{"compound": "AlAg3Y", "space_group": "P2_1/m", "method": "r²SCAN", "bare intraband plasma frequency ħω_p [eV]": 4.05, "minimum unscreened ħω_p over polarizations [eV]": 3.10, "lowest plasmon energy ħω_pl [eV]": 11.29, "−ε1/ε2 at 633 nm": 0.75, "solar energy absorption of an opaque layer [%]": 34, "daylight transmittance of a 10 nm film [%]": 32}
{"compound": "PtCaBr5", "space_group": "C2/c", "method": "r2SCAN+rVV10", "ratio of absorption cross-section to particle volume for a small sphere suspended in water at wavelengths of 400 to 700 nm [μm²/μm³]": 18, "ratio of absorption cross-section to particle volume for a small sphere suspended in water at wavelengths of 700 to 1350 nm [μm²/μm³]": 12}
{"compound": "CrPrO4", "space_group": "I4_1/amd", "method": "r2SCAN+U", "remark": "has imaginary modes; without LO-TO splitting", "ω_max(Γ) [cm^-1]": 879}
{"compound": "Zn2CuPd6", "space_group": "P4_2/mnm", "method": "r²SCAN", "modulus of rigidity [GPa]": 54, "modulus of elasticity [GPa]": 148}